Simulation summary

At the HISS level, Ta₃VW₂C₃ [No. 156] shows a volume of 12.6 Å³ per atom. According to PBE0, monoclinic Lu₂O₃ [No. 12] has a computed widest gap near the Fermi level of 6.421 eV and a computed gap between filled and empty levels of 6.421 eV. In experiments on Lu2O3 (cubic, Ia-3), the band gap is 5.8 eV. At the DD-RSH-CAM level, Te on Zn's site in Zn2TeSe [R3m] (site 3a at 0 0 0) shows a transition level above valence band (+2/+1) of 0.39 eV, a transition level below conduction band (+2/+1) of 1.61 eV, a transition level above valence band (+1/0) of 0.79 eV, a transition level below conduction band (+1/0) of 1.20 eV, a transition level above valence band (0/-1) of 1.35 eV and a transition level below conduction band (0/-1) of 0.65 eV. At the r2SCAN level, BaLaNi₄Si₂ [No. 187] shows a volume of 18.6 Å³ per atom. At the r2SCAN+U level, Ni₂SiO₄ [No. 51] shows a density of 5.07 g/cm³. When Ni2SiO4 (olivine, Pnma) is measured, the density is 4.917 g/cm³ (X-ray density). At the r2SCAN+rVV10 level, Cs₅GeP₃ [No. 62] shows a bulk modulus of 19 GPa. At the optB86b-vdW level, rock-salt RbI [Fm-3m] shows an elastic constant C33 of 31.9 GPa, an elastic constant C44 of 2.5 GPa and an elastic constant C66 of 2.5 GPa. As measured, it has a C44 of 2.78 GPa (cubic, single crystal, 300 K). At the r2SCAN level, K₃H₃BrCl₂I₃ [No. 1] (remark: doubtful) shows a hole mass (harmonic mean over directions) of 1.487 m_e. According to r2SCAN with HSE06 band edges, Si replacing Al in Cu₃GaAl₂Se₆ [No. 5] (Wyckoff position 2a at (0, 0.5, 0), chemical potentials most favourable to the defect) (remark: further charges may be stable) has a formation energy with Fermi level in mid gap of 0.67 eV. At the r2SCAN level, LiTmSn [No. 186] shows a mean interband ε2 from 800 to 2500 nm of 13. At the r2SCAN level, Ca₂Pt₃AgGe₄ [No. 115] shows a mean Bader charge (Ca) of 1.45 e, a mean Bader charge (Pt) of -1.20 e, a mean Bader charge (Ag) of -0.22 e and a mean Bader charge (Ge) of 0.23 e. At the r2SCAN+D3(BJ) level, SiBr₃ [No. 148] shows a lowest optical phonon at the zone centre (negative if imaginary) of 28.16 cm⁻¹. At the r2SCAN with HSE06 band edges level, Ni replacing Ta in Ta₃N₅ [No. 63] (frac. coords [0, 0.13, 0.56], Wyckoff symbol 8f) (remark: further charges may be stable) shows an emission width at 300 K (hole capture at charge -2) of 0.43 eV. According to r2SCAN+rVV10, BaAu₂SnSeS₃ [No. 1] has an energy above hull of 32 meV/atom, a cohesive energy of 4.00 eV/atom, a density of 6.42 g/cm³ and a formation energy with spin-orbit coupling of -0.836 eV/atom. At the r2SCAN+U+rVV10 level, TlCrVCl₆ [No. 163] shows a hole mass (in the ab plane) of 13 m_e and a hole mass (along c) of 3.5 m_e. At the r2SCAN+rVV10 shifted to the HSE06 gap level, C₄H₁₂F₂Ga₂N₂O₈P₂ [No. 2] shows a refractive index at long wavelengths of 1.61, an electronic permittivity of 2.60, a refractive index at 589 nm of 1.62, a birefringence at long wavelengths of 0.011, a birefringence at 589 nm of 0.011 and a Abbe number of 82.